DFT results

Crystal; Space group; Theory; Result
B5 Be1 Ta3; No. 189; r2SCAN; conventional cell volume (Z = 1) 83.97 Å³
AlPO2Se2; P1; PBEsol; "conventional cell volume 125.4 Å³; number of formula units Z 1"
K6 O1 Se2; No. 164; HSE06; conventional cell volume (9 atoms) 262.3 Å³
Ag3 Si2; No. 166; HSE06; "conventional cell volume (hexagonal axes) 247.5 Å³; number of atoms in the cell 15"
In2S2Te; I41md; PBEsol; "conventional cell volume (Z = 4) 622.0 Å³; volume per atom 31.10 Å³"
NaO; P-6m2; HSE06; "conventional cell volume 50.94 Å³; number of atoms in the cell 4"
B2 Co2 La1; No. 139; PBE; "conventional cell volume (10 atoms) 133.4 Å³; volume per atom 13.34 Å³"
K1 La1 O6 Ti2; No. 38; PBEsol; "conventional cell volume (20 atoms) 235.4 Å³; volume per atom 11.77 Å³"